{"formula": "CsCOF₃", "sg": "P2₁/c, monoclinic", "xc": "r2SCAN", "total magnetic moment per formula unit [μB]": 0.00}
{"formula": "Pt₂B", "sg": "P6₃/mmc, hexagonal", "xc": "r²SCANh", "total magnetic moment per formula unit [μB]": 0.17}
{"formula": "Rb2VW3O12", "sg": "Cm", "xc": "PBE+U", "remark": "another spin order may be lower", "magnetic moment [μB per formula unit]": 1.01}
{"formula": "Na₂V₂B₂O₇", "sg": "P3̄1c, trigonal", "xc": "PBE+U", "total magnetic moment [μB/formula unit]": 0.00}
{"formula": "GdRe₄P₁₂", "sg": "Im3̄, cubic", "xc": "PBE+U", "remark": "another spin order may be lower", "magnetic moment [μB per formula unit]": 6.85}
{"formula": "La₂Mn₂O₃Se₂", "sg": "I4/mmm, tetragonal", "xc": "optB86b-vdW", "total magnetic moment per formula unit [μB]": 0.00}
{"formula": "ZnMnO₂", "sg": "R3̄m, rhombohedral", "xc": "r²SCAN+U", "magnetic moment [μB/formula unit]": 0.00}
{"formula": "YIn₃O₆", "sg": "P6/mmm, hexagonal", "xc": "r2SCAN", "magnetic moment [μB per formula unit]": 0.00}
{"formula": "Ti₂V₃Mo₄", "sg": "P3̄m1, trigonal", "xc": "r2SCAN", "magnetic moment [μB/formula unit]": 0.00}
{"formula": "WNi₁₃Pd₂Al₄", "sg": "P4/m, tetragonal", "xc": "r2SCAN", "remark": "the magnetic order is undecided", "total magnetic moment [μB/formula unit]": 1.45}
{"formula": "Rb₃Ag₂CeCl₉", "sg": "P3̄m1, trigonal", "xc": "r²SCAN+rVV10", "net magnetic moment [μB/formula unit]": 0.00}
{"formula": "KYBeF₆", "sg": "P2₁/m, monoclinic", "xc": "r2SCAN", "magnetic moment per formula unit [μB]": 0.00}
{"formula": "TlAgSe₂", "sg": "P3̄1m, trigonal", "xc": "revPBE", "magnetic moment per formula unit [μB]": 0.00}
{"formula": "YCuF6", "sg": "R-3", "xc": "HSE06", "remark": "doubtful: it relaxed to a cell whose proportions differ from the given one's by over 8%; other calculations of this phase find no net moment", "net moment per formula unit [μB]": 2.0}
{"formula": "Zr2Ga", "sg": "I4/mcm", "xc": "r²SCAN+rVV10", "total spin moment [μB/formula unit]": 0.00}
{"formula": "Mg₃ScBN₄", "sg": "Cmcm, orthorhombic", "xc": "r2SCAN", "total spin moment per formula unit [μB]": 0.00}